Computed values

1. orthorhombic As₂SY₃ (Immm): r2SCAN As-site Vzz -0.67 ×10²¹ V/m², asymmetry parameter of the electric field gradient at As 0.50, unsigned quadrupole coupling constant (QCC) of As 5.06 MHz, maximum arsenic nuclear quadrupole resonance (NQR) frequency 2.63 MHz, S-site Vzz 0.71 ×10²¹ V/m², asymmetry parameter of the electric field gradient at S 0.19
2. orthorhombic Al₂BaMg₁₀ (Fmmm): r2SCAN Ba-site Vzz -1.75 ×10²¹ V/m², asymmetry parameter of the electric field gradient at Ba 0.63, unsigned quadrupole coupling constant (QCC) of Ba 10.0 MHz, maximum barium nuclear quadrupole resonance (NQR) frequency 5.32 MHz, Al-site Vzz -0.96 ×10²¹ V/m², asymmetry parameter of the electric field gradient at Al 0.42
3. SrCuInSe3 (P21/m): r²SCAN+rVV10 Sr-site Vzz 1.78 ×10²¹ V/m², asymmetry parameter of the electric field gradient at Sr 0.38, unsigned quadrupole coupling constant (QCC) of Sr 13.1 MHz, maximum strontium nuclear quadrupole resonance (NQR) frequency 2.16 MHz, Cu-site Vzz 1.27 ×10²¹ V/m², asymmetry parameter of the electric field gradient at Cu 0.94
4. orthorhombic Ba₂Cr₃O₇Y (Pmmm): r²SCAN+U Ba-site Vzz -11.2 ×10²¹ V/m², asymmetry parameter of the electric field gradient at Ba 0.72, unsigned quadrupole coupling constant (QCC) of Ba 63.9 MHz, maximum barium nuclear quadrupole resonance (NQR) frequency 34.6 MHz, Y-site Vzz -1.61 ×10²¹ V/m², asymmetry parameter of the electric field gradient at Y 0.15